Simulation summary

Sc2MoRu5B2 in P4/mbm, No. 127 by DFT-r2SCAN -> heat of formation -0.55 eV per atom
RbLiCdSeS in C222_1, No. 20 by optB88-vdW (remark: doubtful: it includes the strain energy of another functional's geometry) -> heat of formation -1.16 eV per atom
CsTlPuO4 in Imma, No. 74 by r2SCAN+U -> heat of formation -2.11 eV per atom
Cu6TiMoSe8 in P-42m by r2SCANh -> heat of formation -0.58 eV per atom
Mg14CoMnO16 in P4/mmm by r2SCAN+U -> heat of formation -2.86 eV per atom
LiYTe2 in P-3m1, No. 164 by DFT-PBEsol -> heat of formation -1.32 eV per atom
Rb2NbSeBr3Cl2 in Fmm2, No. 42 by mBEEF -> heat of formation -1.59 eV per atom
TiNi6Ge in P4/mmm, No. 123 by DFT-r2SCAN -> heat of formation -0.35 eV per atom
Cr2RhIr in Pmm2, No. 25 by DFT-r2SCAN -> heat of formation -0.21 eV per atom
Zr2RuIn in P4/mmm, No. 123 by optB86b-vdW -> heat of formation -0.43 eV per atom
Sn5SSe2Te2 in R3m, No. 160 by DFT-r2SCAN -> heat of formation -0.34 eV per atom
LaEr3S6 in P2_1/m, No. 11 by DFT-r2SCAN -> heat of formation -2.46 eV per atom
CdZn3Se4 in P-43m, No. 215 by DFT-r2SCAN -> heat of formation -0.81 eV per atom
KYGe2O6 in C2/c by DFT-r2SCAN -> heat of formation -2.45 eV per atom
C8H16N4S2 in P-1, No. 2 by r2SCAN+rVV10 -> heat of formation -0.10 eV per atom
ZnGa6Al2 in P-6m2 by DFT-r2SCAN -> heat of formation 0.13 eV per atom